Calculated properties

crystal & symmetry & case & method & result & experimental value \\
\hline
Sr$_6$Pd$_3$P$_5$ & Cm & - & r²SCAN & net moment 0.0 μB/atom & - \\
CsNiMoCl$_6$ & P-6m2 & - & r²SCAN+U+rVV10 & energy of formation -1.4 eV/atom & - \\
rock-salt MgSe & - & - & GGA-PBEsol & mean lattice thermal conductivity at 300 K 12.19 W/(m K); mean lattice thermal conductivity at 300 K with a single isotope of each element 12.56 W/(m K) & - \\
AgCoS2 & R3m & - & r²SCAN+rVV10 & density 5.93 g/cm³; cohesive energy 3.95 eV/atom & - \\
rock-salt BaTe & Fm-3m & -0.75% strain applied along the [001] axis & PW91 & computed band gap 1.5 eV & - \\
rock-salt ZnO & Fm-3m & - & r²SCAN+U & energy of formation -1.6 eV/atom & ZnO (zincite, P63mc): formation enthalpy = -348 kJ/mol, or -1.803 eV/atom (298 K) \\
PdPtSn$_2$Se$_2$ & P2$_1$ & - & r²SCAN+rVV10 & static permittivity 32 & - \\
CuPaN$_2$ & R-3m & - & HSE & computed band gap 2.7 eV & - \\
GeO$_2$ & I-42d & - & r²SCAN & static permittivity 5 & GeO2 (phase not stated): static permittivity = 7.44 (in the basal plane, 298 K, infrared) \\
LuOAt & Pmmn & - & r²SCAN, of the electrons alone & birefringence 0.289; refractive index 2.111 & - \\
Cu2FeTiS4 & P-42m & - & r²SCAN & net moment 0.0 μB/atom & - \\
CaZn(CO$_3$)$_2$ & R-3 & - & r²SCAN & volume 11 Å³/atom & - \\